DFT results

| Compound | Space group | Case | Theory | r²SCAN ΔE_ads(H) [eV] | r²SCAN ΔE_ads(O) [eV] | Difference in adsorption energies (H minus O) at the r²SCAN level [eV] |
|---|---|---|---|---|---|---|
| MnP-type PtGe | Pnma | (111) surface, slab: large | DFT (r2SCAN) | -0.53 | 0.05 | -0.58 |